HSE06 hybrid DFT run on Y2SrS2F4 in I4/mmm finished: calculated band gap = 2.74 eV